r²SCAN gives a neutral vacant O site in orthorhombic KBaAsO₄ (space group Pnma, No. 62) a change of the net moment by a vacancy of 0.00 μB. HSE predicts that a neutral vacant Se site in tetragonal MgCdZn₂Se₄ (space group I4̄2m, No. 121) has a change of the net moment by a vacancy of 0.00 μB. r²SCAN predicts that a neutral vacant Mn site in rhombohedral Ta₂MnAl₃ (space group R3̄m, No. 166) has a change of the net moment by a vacancy of 3.09 μB. r²SCAN predicts that a neutral Ni vacancy in MnCo2Ni8 (space group C2/m) has a change of the net moment by a vacancy of -0.51 μB. r²SCAN predicts that a neutral vacant O site in alpha-copper(II) pyroarsenate has a change of the net moment by a vacancy of 0.00 μB. r²SCAN predicts that a neutral vacant O site in orthorhombic La₂ZnO₄ (space group Pnma, No. 62) has a change of the net moment by a vacancy of 0.00 μB. r²SCAN predicts that a neutral vacant Ta site in orthorhombic HfTa₂W₃N₃ (space group Pmmn, No. 59) has a change of the net moment by a vacancy of 0.00 μB. r²SCAN gives a neutral vacant Pd site in tetragonal LaThPd₆ (space group P4/mmm, No. 123) a change of the net moment by a vacancy of 0.00 μB.